| formula | space group | method | remark | net magnetic moment [μB/formula unit] |
|---|---|---|---|---|
| Tb2Ti2O5S2 | I4/mmm, No. 139 | r2SCAN+rVV10 | 4f moments left out | 0.00 |
| Ni4SnSiO8 | F-43m, No. 216 | DD-r2SCANH | another spin order may be lower | 8.00 |
| Ti3Ag5 | Amm2, No. 38 | optB88-vdW | another spin order may be lower | 2.48 |
| CsPrP4O12 | P21/c | r2SCAN0 | 4f moments left out | 0.00 |
| Cs2CeCuF6 | Fm-3m, No. 225 | r2SCAN+U | the magnetic order is undecided | 1.0 |
| LiSmSiO4 | I-4 | r2SCAN | 4f moments left out | 0.00 |
| Zr2BS MAX phase | - | r2SCAN | - | 0.00 |
| cubic boron monoarsenide | - | r2SCAN+rVV10 | - | 0.00 |
| BaZn2O3 | Cmc21, No. 36 | r2SCAN | - | 0.00 |
| Fe2Pd | P63/mmc, No. 194 | r2SCAN | - | 5.9 |
| Cs3Na(CN)2 | P-3m1, No. 164 | r2SCAN | - | 0.00 |
| Sr5Bi3O | I4/mcm, No. 140 | r2SCAN | - | 0.00 |
| TiBe5 | P6/mmm | r2SCAN | - | 0.00 |
| Fe3O2(O2)3 | R-3m, No. 166 | r2SCAN+U | - | 0.00 |
| MnPo | P4/nmm, No. 129 | r2SCAN | - | 0.00 |
| PuAsTe | P4/nmm | PBEsol | other calculations of this phase find no net moment | 4.75 |
| Sc2TaCo3 | P4/mmm, No. 123 | PBEsol | another spin order may be lower | 1.39 |
| Ni4LiCu | P2/m, No. 10 | HSE06 | another spin order may be lower | 3.09 |
| LiNi2AlO4 | Cmmm | r2SCAN+U | - | 0.00 |
| CsFeCrTe2 | I-4m2, No. 119 | r2SCAN+rVV10 | the magnetic order is undecided | 1.0 |
| Sr4P6N12S | I-43m, No. 217 | r2SCAN | - | 0.00 |
| BeTeO4 | C2221, No. 20 | r2SCAN | - | 0.00 |
| TaMoN | P4/nmm, No. 129 | revTPSS | - | 0.00 |
| LuIr3Be2 | P6/mmm, No. 191 | PBE | - | 0.00 |
| Ca3TlGe | Cmcm, No. 63 | r2SCAN | - | 0.00 |
| Cu2Se3 | Fdd2, No. 43 | HSE06+D3 | - | 0.00 |
| B2 NiMn | Pm-3m | PBE | - | 4.52 |
| MoSe2O7 | C2, No. 5 | r2SCAN+rVV10 | - | 0.00 |
| Zr2BeB3 | P6/mmm, No. 191 | r2SCAN | - | 0.00 |
| SrCa7In16O32 | P-43m, No. 215 | r2SCANh | - | 0.00 |
| CrTaO4 | Pmn21 | r2SCAN | another spin order may be lower | 3.0 |
| TiSiO2F4 | Cmme | HSE06 | - | 0.00 |